## Hg4TeSeS2 (I-42m), holes
r2SCAN + SOC results
remark: The undoped crystal's own electrons and holes change the coefficient by 10 μV/K or more up to 10¹⁹ per cm³ at 300 K, up to 10²⁰ at 600 K and up to 10²⁰ at 900 K, and the second set's often at heavier doping and lower temperature too. Those values, of which some even have their sign reversed, hang on the gap, and on giving electrons and holes the same relaxation time. r2SCAN usually makes a gap too narrow
peak thermoelectric power factor per relaxation time at room temperature for a thermopower magnitude of 100 μV/K or more: 6.0 ×10¹⁰ W/(m K² s)
peak thermoelectric power factor per relaxation time at 600 K for a thermopower magnitude of 100 μV/K or more: 29 ×10¹⁰ W/(m K² s)

## Mg2Al2Se5 (P-3m1), electrons
HSE06 + SOC results
max. power factor/τ (T = 300 K): 18 ×10¹⁰ W/(m K² s)
max. power factor/τ (T = 600 K): 52 ×10¹⁰ W/(m K² s)
max. power factor/τ (T = 900 K): 90 ×10¹⁰ W/(m K² s)

## SnBi2CaO6 (R3), CB electrons
HSE06 + SOC results
max. power factor/τ (T = 300 K): 11 ×10¹⁰ W/(m K² s)
max. power factor/τ (T = 600 K): 20 ×10¹⁰ W/(m K² s)
max. power factor/τ (T = 900 K): 24 ×10¹⁰ W/(m K² s)

## CdHg2SeS2 (Cmc21), CB electrons
r2SCAN + SOC results
remark: The undoped crystal's own electrons and holes change the coefficient by 10 μV/K or more up to 10¹⁸ per cm³ at 600 K and up to 10¹⁸ at 900 K, and the second set's often at heavier doping and lower temperature too. Those values hang on the gap, and on giving electrons and holes the same relaxation time. r2SCAN usually makes a gap too narrow. HSE06 gives these bands a gap of 0.79 eV
max. power factor/τ (T = 300 K): 0.74 ×10¹⁰ W/(m K² s)
max. power factor/τ (T = 600 K): 2.2 ×10¹⁰ W/(m K² s)
max. power factor/τ (T = 900 K): 4.3 ×10¹⁰ W/(m K² s)

## kappa-aluminum trifluoride, CB electrons
HSE06 + SOC results
max. power factor/τ (T = 300 K): 3.1 ×10¹⁰ W/(m K² s)
max. power factor/τ (T = 600 K): 9.3 ×10¹⁰ W/(m K² s)

## In2Te2S (Imm2), hole transport
r2SCAN + SOC results
peak thermoelectric power factor per relaxation time at room temperature for a thermopower magnitude of 100 μV/K or more: 6.6 ×10¹⁰ W/(m K² s)

## arsenic(V) sulfide (As2S5) (C2/c), CB electrons
HSE06 + SOC results
max. power factor/τ (T = 300 K): 17 ×10¹⁰ W/(m K² s)
max. power factor/τ (T = 600 K): 33 ×10¹⁰ W/(m K² s)
max. power factor/τ (T = 900 K): 45 ×10¹⁰ W/(m K² s)

## Al2InBiS6 (C2/c), hole transport
r2SCAN + SOC results
max. power factor/τ (T = 300 K): 4.5 ×10¹⁰ W/(m K² s)
max. power factor/τ (T = 600 K): 10 ×10¹⁰ W/(m K² s)
max. power factor/τ (T = 900 K): 14 ×10¹⁰ W/(m K² s)